Simulation summary

With a learned potential, harmonic, on a structure that the potential relaxed and DFT didn't, we obtain for ruthenium tetraboride (RuB4) (space group P4₂/nmc) a MLIP ratio of the top to the bottom of the first phonon gap (1 if gapless) of 1.21, a zero-point energy from a machine-learned potential of 96.8 meV per atom and a MLIP vibrational entropy S_vib at 298 K of 48.0 J/(mol K).